Laboratory data

- UBi (sodium chloride structure, Fm-3m, Z = 4, X-ray diffraction): volume of the conventional unit cell (measured) 258 Å³